First-principles data

| compound | space group | theory | result |
|---|---|---|---|
| Pd2TeSe3 | P1 | DFT (r2SCAN) | unit cell volume (6 atoms) 147.4 Å³ |
| cubic Zr3Sn | Pm-3m | HISS | unit cell volume (Z = 1) 89.02 Å³; volume per atom 22.25 Å³ |
| trigonal VMnCAs | P-3m1 | DFT (r2SCAN) | unit cell volume 94.72 Å³; number of formula units Z 2 |
| trigonal Pt2TlS3 | P-3m1 | AM05 | unit cell volume 260.5 Å³; number of formula units Z 2 |
| Hg2GeTe4 | Fmm2 | DFT-PBEsol | unit cell volume 937.9 Å³; number of formula units Z 4 |
| cubic GeS | P2_13 | r²SCAN+rVV10 | unit cell volume (Z = 4) 179.3 Å³ |
| Bi3TiTaO9 | P21 | DFT (r2SCAN) | unit cell volume (28 atoms) 372.7 Å³ |
| tetragonal ScC | I4/mmm | DFT (r2SCAN) | unit cell volume 224.5 Å³; number of atoms in the cell 16 |
| cubic VMn | Pm-3m | DFT (LDA) | unit cell volume 22.27 Å³; number of atoms in the cell 2 |
| tetragonal WMn6Ir6 | I4/mmm | DFT (r2SCAN) | unit cell volume (26 atoms) 363.0 Å³ |
| cubic Fr2ErAgBr6 | Fm-3m | r²SCAN+rVV10 | unit cell volume (Z = 4) 1384 Å³ |
| Zr2RuZn | P4/mmm | DFT-PBEsol | unit cell volume (4 atoms) 69.60 Å³ |
| cubic K3Li4Ba4Zn4InF24 | P-43m | DFT (r2SCAN) | unit cell volume 525.2 Å³; number of formula units Z 1 |
| tetragonal YScAl2N4 | I-4m2 | MACE-MPA-0 (machine-learned potential) | unit cell volume 177.4 Å³; number of atoms in the cell 16 |
| monoclinic ScGeIF5 | Cm | r²SCAN+rVV10 | unit cell volume (32 atoms) 698.6 Å³ |
| monoclinic Na2In2SeS3 | Cm | PET-OMAD-S (machine-learned potential) | unit cell volume 344.4 Å³; number of formula units Z 2 |